compound, space group, functional, constant-volume heat capacity at 50 K [J/(mol K)], constant-volume heat capacity at 100 K [J/(mol K)], constant-volume heat capacity at 200 K [J/(mol K)], constant-volume heat capacity at 298 K [J/(mol K)], constant-volume heat capacity at 600 K [J/(mol K)], constant-volume heat capacity at 1000 K [J/(mol K)]
monoclinic TiCoCa2O6, P2_1/c, r2SCAN+U, 17, 69, 152, 193, 233, 243
Sr3CaIrO6, R-3c, r2SCAN, 41, 109, 192, 230, 262, 270